{"compound": "Ca1 La1 Ru2 Sn2", "space_group": "P4mm, No. 99", "method": "r²SCAN+SOC", "volume of the conventional unit cell [Å³]": 147.1, "number of formula units Z": 1}